Sr2TiRuO6 (Fm-3m), neutral Ru vacancy, 40-atom cell, from the pure elements / SevenNet-0 (machine-learned potential) / formation energy E_f 3.57 eV